First-principles data

Task: estimate the DFT (PBEsol) result for cubic ZrNbGa₄ (F4̄3m, cubic).
Answer: volume of the unit cell (24 atoms) 381.6 Å³

Task: estimate the DFT (PBE) result for MoSi2-type Hf₂Cu.
Answer: volume of the unit cell (6 atoms) 113.0 Å³